Simulation summary

GGA-PBEsol run on TaW2Mo3 (I4/mmm) finished: formation energy from the elements = -0.1 eV per atom
MACE-MPA-0 (machine-learned potential) run on Sr₂IrZn (R3m) (remark: without LO-TO splitting) finished: highest-frequency Γ mode without LO–TO splitting = 204 1/cm
HSE run on KSrNb₂O₆F (Immm) finished: a-axis lattice thermal conductivity at 300 K (BTE, HSE06) = 3.93 W m-1 K-1, BTE-calculated LTC along the b axis at 300 K using HSE06 = 3.48 W m-1 K-1, lattice part of the thermal conductivity parallel to c at 300 K (Boltzmann transport theory, HSE06 hybrid DFT) = 1.11 W m-1 K-1, HSE06 BTE mean free path Λ_50 at 50% thermal conductivity accumulation at 300 K = 3.5 nm, isotopically pure mean κ_L at 300 K (HSE06, BTE) = 2.84 W m-1 K-1, proportion of heat-carrying phonon scattering due to 4-phonon interactions at 300 K (Peierls-Boltzmann equation, HSE06 hybrid functional) = 15.6 %
r2SCAN with HSE06 band edges run on Sr2LaGaO5 (Fmmm), N on O's site, site 16m at 0 0.15 0.15, in the growth that favours it most finished: formation energy at the VBM for charge state +3 = -1.43 eV, formation energy at the VBM for charge state 0 = 2.39 eV, formation energy at the VBM for charge state -1 = 3.80 eV
r2SCAN+rVV10 and r2SCAN run on Sr4SbPO (I4mm) (remark: signs depend on the cell's orientation) finished: piezoelectric strain constant d15 = -2.3 pC/N, piezoelectric strain constant d31 = -2.6 pC/N, piezoelectric strain constant d33 = 9.3 pC/N
the relaxation of a second structure type (r2SCAN) run on chalcopyrite CdSnAs₂ finished: DFT band gap change on transformation to the α-NaFeO₂-type structure = 0.00 eV, relative volume change on going to the α-NaFeO₂-type phase = -19.7 %
r²SCAN run on UMn₂Al₁₀ (Cmcm) finished: formation energy from the elements = -0.2 eV per atom
r2SCAN with HSE06 band edges run on CaTiSiO5 (C2/c), Nb on Ti's site (remark: further charges may be stable) finished: zero-phonon energy for hole capture at a centre of charge 0 = 3.79 eV, relaxation energy for hole capture in charge state 0 = 0.95 eV, avg. phonon energy (h⁺ capture at q = 0) = 96 meV, lower bound on the HR factor for hole capture at charge 0 = 9.9, photoluminescence peak energy for radiative recombination of a valence-band hole with the defect in charge state 0 = 2.84 eV
r²SCAN run on Ca₂BiScO₆ (P2₁/c) finished: mean atomic volume = 13 A^3/atom
r2SCAN+rVV10 run on NaSmSe₂ (R-3m) finished: basal-plane hole effective mass = 0.96 m_e, m_h* along c = 1.1 m_e
r2SCAN+U run on K₂Ni₃F₈ (C2/m) finished: K-projected ⟨ω_ph⟩ = 143 1/cm, Ni-projected ⟨ω_ph⟩ = 230 1/cm, F-projected ⟨ω_ph⟩ = 292 1/cm
r2SCAN+U run on Ca₂ZnFeSi₄O₁₂ (C2) finished: thermal-conductivity-weighted median phonon mean free path Λ_50 at 300 K (Boltzmann transport, r2SCAN with Hubbard U) = 14.8 nm, 4-phonon to total scattering rate ratio τ_4ph⁻¹/τ_tot⁻¹ for heat-carrying modes (phonon BTE, r2SCAN+U, 300 K) = 7.6 %